Computed values

Crystal; Symmetry; Method; Conventional cell volume (Z = 2) [Å³]
MnFeNiPt5; No. 71; PET-OMat-S (machine-learned potential); 231.3